DFT results

1. TaGa₂O₃ in Cmcm: r²SCAN unit-cell volume (24 atoms) 390.0 Å³
2. Ni₄SrB in Pnma: r²SCAN unit cell volume (24 atoms) 313.0 Å³
3. Fe₂Mn₃F₁₂ in R3̄: r²SCAN+U conventional cell volume (hexagonal axes, Z = 3) 651.8 Å³, volume per atom 12.78 Å³
4. Ga₂ZnRh₅Y₂ in P4/mbm: r²SCAN cell volume (20 atoms) 328.2 Å³
5. As4MnOs2O14 in P-1: PBE+U volume of the conventional unit cell 279.1 Å³, number of formula units Z 1, volume per atom 13.29 Å³
6. AuAgPd₂W₂ in Imma: GGA-PBEsol conventional cell volume 373.6 Å³, number of atoms in the cell 24
7. Cs₄GeS₄ in P4₂/nmc: r²SCAN+rVV10 unit cell volume (Z = 2) 644.0 Å³, volume per atom 35.78 Å³
8. NbWGeSi₃ in P4/mmm: MS2 volume of the unit cell (Z = 2) 171.7 Å³
9. GaCuBTe₄ in I4̄: MACE-MPA-0 (machine-learned potential) unit cell volume (14 atoms) 374.1 Å³
10. AgCs₅S₃ in P6̄2m: PET-OMAD-S+D3(BJ) (machine-learned potential) conventional cell volume 318.3 Å³, number of formula units Z 1, volume per atom 35.36 Å³
11. LiOH in P4/nmm: PET-MAD (a learned potential that was trained on r²SCAN), at its own relaxed structure and not DFT's conventional cell volume (6 atoms) 51.72 Å³, volume per atom 8.620 Å³
12. Bi₂PtCs₂ in Cmcm: revTPSS unit-cell volume (20 atoms) 818.7 Å³
13. AgPd₈Ge₂ in Immm: r²SCAN conventional cell volume (Z = 2) 337.5 Å³, volume per atom 15.34 Å³
14. OsCa₃LiO₆ in R3̄c: r²SCANh cell volume (hexagonal axes, 66 atoms) 792.0 Å³
15. NiZrSi in P6₃mc: r²SCAN unit cell volume (Z = 2) 91.32 Å³, volume per atom 15.22 Å³
16. vanadium dioxyfluoride (VO₂F) in Cc: GGA-PBEsol conventional cell volume 201.3 Å³, number of formula units Z 4